Q: What does DFT (r2SCAN) give for hexagonal GaSrGe (P-6m2)?
A: The real dielectric function ε_1(633 nm) is 6.5 and the ε″(633 nm) is 8.1.

Q: What does DFT (r2SCAN) give for orthorhombic PtNb2N (Cmcm)?
A: The real dielectric function ε_1(633 nm) is 2.5 and the ε″(633 nm) is 31.

Q: What does DFT (r2SCAN) give for Au6Zn2Ga (C2/m)?
A: The real dielectric function ε_1(633 nm) is -18 and the ε″(633 nm) is 12.

Task: estimate the DFT (r2SCAN) result for HfNb2Zn6 (R-3m).
Answer: real dielectric function ε_1(633 nm) 3.5 and ε″(633 nm) 22

Q: What does DFT (r2SCAN) give for tetragonal RhMn3 (I4/mmm)?
A: The real dielectric function ε_1(633 nm) is 3.2 and the ε″(633 nm) is 30.

Q: What does DFT (r2SCAN) give for tetragonal BiInSc6 (P4/mmm)?
A: The real dielectric function ε_1(633 nm) is 0.72 and the ε″(633 nm) is 15.

Task: estimate the r2SCAN+rVV10 result for monoclinic Y6CTe5 (C2/m).
Answer: real dielectric function ε_1(633 nm) 3.9 and ε″(633 nm) 4.0

Q: What does DFT (r2SCAN) give for Ba2Zn3 (Immm)?
A: The real dielectric function ε_1(633 nm) is -7.2 and the ε″(633 nm) is 13.